InNbO4 (F-43m)
functional: DFT-HSE06
volume of the conventional unit cell (24 atoms): 699.3 Å³

NH4RbBr2 (I41/amd)
functional: DFT-r2SCAN
unit cell volume: 649.6 Å³
number of atoms in the cell: 32

Rb3AlC8Cl6 (P1)
functional: r2SCAN+rVV10
cell volume V: 1574 Å³
number of formula units Z: 4

In6GeS (P-6m2)
functional: DFT-PBE
unit cell volume: 251.4 Å³
number of atoms in the cell: 8

CuAgMgSiSe2Te2 (C2)
functional: DFT-r2SCAN
cell volume V (16 atoms): 420.4 Å³

HfNbSe (P4/nmm)
functional: r2SCAN+rVV10
unit-cell volume: 120.0 Å³
number of formula units Z: 2

C10H8N6 (P21)
functional: DFT (LDA)
volume of the conventional unit cell (48 atoms): 460.5 Å³

cubic perovskite rubidium lead trichloride (Pm-3m)
functional: r2SCAN+rVV10
unit cell volume: 176.8 Å³
number of formula units Z: 1
volume per atom: 35.35 Å³

Ag3PdAl3 (I4mm)
functional: PET-OMAD-S (machine-learned potential)
unit cell volume (Z = 2): 218.7 Å³
volume per atom: 15.62 Å³

MgLa2TiO6 (P4/mmm)
functional: SevenNet-l3i5 (machine-learned potential)
unit-cell volume: 122.3 Å³
number of atoms in the cell: 10

LuThAu2 (Amm2)
functional: DFT-r2SCAN
unit cell volume (Z = 2): 196.1 Å³
volume per atom: 24.51 Å³

RbNaInCl3 (P21/m)
functional: r2SCAN+rVV10
unit cell volume: 393.8 Å³
number of atoms in the cell: 12

alpha-gallium trifluoride
functional: DFT-PBEsol
conventional cell volume (hexagonal axes, 24 atoms): 282.6 Å³

Mn3Co6Ga2Ge (P-3m1)
functional: MACE-MPA-0 (machine-learned potential)
volume of the conventional unit cell: 141.8 Å³
number of formula units Z: 1

YScInN3 (Imm2)
functional: DFT-r2SCAN
conventional cell volume: 155.6 Å³
number of atoms in the cell: 12
volume per atom: 12.97 Å³

Hf6GaSn2 (P-62m)
functional: DFT-r2SCAN
volume of the unit cell: 191.6 Å³
number of formula units Z: 1

NbCo4Ag (F-43m)
functional: DFT-HSE06
remark: doubtful
conventional cell volume (Z = 4): 331.5 Å³

c-zirconium oxide
functional: SCAN
volume of the unit cell (Z = 4): 131.5 Å³

BeZn3SeTeS2 (Pmm2)
functional: r2SCAN+D3(BJ)
unit cell volume: 164.6 Å³
number of formula units Z: 1

Na2HgO2 (I4/mmm)
functional: r2SCAN+rVV10
unit cell volume (10 atoms): 149.5 Å³

Ge3Si (Cm)
functional: DFT-PBEsol
conventional cell volume: 532.1 Å³
number of formula units Z: 6

C8H19AlCl2N2 (P21)
functional: r2SCAN+rVV10
volume of the unit cell: 597.1 Å³
number of atoms in the cell: 64

tetrataenite (FeNi)
functional: MACE-MPA-0 (machine-learned potential)
volume of the unit cell (2 atoms): 22.77 Å³

PtCuGaAl (F-43m)
functional: mBEEF
unit cell volume: 216.7 Å³
number of atoms in the cell: 16
volume per atom: 13.55 Å³

InSc2N3 (P3m1)
functional: DFT (LDA)
volume of the conventional unit cell: 85.13 Å³
number of formula units Z: 1

Zr2CN (P4/mmm)
functional: rev-vdW-DF2
unit-cell volume (4 atoms): 49.87 Å³

Y4PtSe2S (P2/m)
functional: DFT-r2SCAN
unit cell volume: 190.0 Å³
number of atoms in the cell: 8

zirconium orthosilicate (Fmmm)
functional: SevenNet-0 (machine-learned potential)
cell volume (Z = 8): 1180 Å³

Sr2PbMnCl8 (P2/m)
functional: r2SCAN+U+rVV10
unit-cell volume: 349.1 Å³
number of atoms in the cell: 12

TiTaNbN3 (Pmm2)
functional: PET-MAD-S 1.6 (machine-learned potential)
unit cell volume (Z = 2): 125.4 Å³

Na3TeF (Pm-3m)
functional: WC
unit cell volume (Z = 1): 103.3 Å³
volume per atom: 20.67 Å³

Si5C (P3m1)
functional: DFT-r2SCAN
unit-cell volume (Z = 1): 100.6 Å³